Computed values

Formula; Space group; Theory; Result
orthorhombic ZnCa3O4; Cmmm, orthorhombic; optB88-vdW; unit cell volume (16 atoms) 206.3 Å³
NbCo3Ti2; P4/mmm; GGA-PBEsol; "unit cell volume 77.31 Å³; number of formula units Z 1; volume per atom 12.89 Å³"
InAl2GaPAs3; Pm; PET-OMAD-S+D3(BJ) (machine-learned potential); "unit cell volume 181.6 Å³; number of atoms in the cell 8"
K4PdPtH4; Cmmm; r2SCAN meta-GGA; "unit cell volume 410.1 Å³; number of formula units Z 2; volume per atom 20.51 Å³"